DFT results

Calculations on Ba3Pt7Al2 in R-3m, no. 166 with r2SCAN yield a width of the photon-energy range with hyperbolic dispersion of 0.00 eV and a ⟨ε_2^inter⟩ (800–2500 nm) of 37.